| Compound | Space group | Theory | Result |
|---|---|---|---|
| MoBeO<sub>3</sub> | P2<sub>1</sub>, monoclinic | r2SCAN meta-GGA | shear modulus 136 GPa; Young's modulus 344 GPa |
| IrAgTe<sub>4</sub> | P2/m, monoclinic | r²SCAN+rVV10 | shear modulus 29.7 GPa; Young's modulus 73.2 GPa; Poisson ratio 0.23; density 8.49 g/cm³; hydrostatic bulk modulus 42.3 GPa; universal anisotropy index 0.78 |
| PbY<sub>3</sub>C | Pm-3m, cubic | r2SCAN meta-GGA | shear modulus 63.9 GPa; Young's modulus 153 GPa; Poisson ratio 0.19; density 6.82 g/cm³; hydrostatic bulk modulus 83.2 GPa; universal anisotropy index 0.05 |
| YRuIrSn | F-43m | DFT (PBEsol) | shear modulus 84 GPa; Young's modulus 216 GPa |
| Ti<sub>20</sub>Si<sub>12</sub>C | P2/m, monoclinic | r2SCAN meta-GGA | shear modulus 110 GPa; Young's modulus 266 GPa; Poisson ratio 0.21; density 4.42 g/cm³; hydrostatic bulk modulus 153 GPa; universal anisotropy index 0.06 |
| AgBiS<sub>2</sub> (silver bismuth sulfide) | R-3m, rhombohedral | r²SCAN+rVV10 | shear modulus 21 GPa; Young's modulus 58 GPa |
| ZnNi2TeO6 | Pnnm | r²SCAN+U | shear modulus 77.5 GPa; Young's modulus 202 GPa; Poisson ratio 0.30; density 6.18 g/cm³; hydrostatic bulk modulus 166 GPa; universal anisotropy index 0.13 |
| Y4SbAs3 | Cmmm | r²SCAN+rVV10 | shear modulus 52.8 GPa; Young's modulus 129 GPa; Poisson ratio 0.22; density 5.67 g/cm³; hydrostatic bulk modulus 78.1 GPa; universal anisotropy index 0.64 |